{"compound": "CaBe2Ge2-type Ni₂P₂Th", "method": "r2SCAN meta-GGA", "volume of the unit cell (Z = 2) [Å³]": 151.1}
{"compound": "cubic perovskite europium(II) titanate", "method": "PET-OMat-S (machine-learned potential)", "volume of the unit cell [Å³]": 60.84, "number of formula units Z": 1}
{"compound": "MgCdZn2Te4", "space_group": "I-4", "method": "HSE06 hybrid DFT", "volume of the unit cell [Å³]": 506.7, "number of formula units Z": 2}
{"compound": "MoNa₂O₆Ti", "space_group": "No. 146", "method": "HSE06 hybrid DFT", "volume of the unit cell (hexagonal axes) [Å³]": 365.7, "number of atoms in the cell": 30}
{"compound": "Mo₃W₄", "space_group": "No. 160", "method": "HSE06 hybrid DFT", "volume of the unit cell (hexagonal axes, Z = 3) [Å³]": 328.7, "volume per atom [Å³]": 15.65}
{"compound": "Cr₄Ga₂TaV", "space_group": "No. 139", "method": "GGA-PBEsol", "remark": "doubtful", "volume of the unit cell [Å³]": 208.5, "number of formula units Z": 2}
{"compound": "La2SrIn", "space_group": "P4/mmm", "method": "GGA-PBEsol", "volume of the unit cell (4 atoms) [Å³]": 139.1}
{"compound": "InWO", "space_group": "P-3", "method": "r2SCAN meta-GGA", "volume of the unit cell [Å³]": 1215, "number of atoms in the cell": 72}